DFT results

amorphous SiO2/predominantly crystalline HfO2 with an oxide layer of 50% niobium and 50% yttrium | DFT (r2SCAN) (remark: a learned potential made the glass) | ΔV_th: -0.158 V | thickness increment Δt: 2.933 Å | (E − E_crystalline oxide) per cation: -0.154 eV
amorphous SiO2/predominantly crystalline HfO2 with an oxide layer of 50% samarium and 50% tellurium | DFT (r2SCAN) (remark: a learned potential made the glass) | ΔV_th: -0.492 V | thickness increment Δt: 3.270 Å | (E − E_crystalline oxide) per cation: -0.341 eV